Calculated properties

[PBE] D03 Fe3Ga: volume of the unit cell (Z = 4) = 191.0 Å³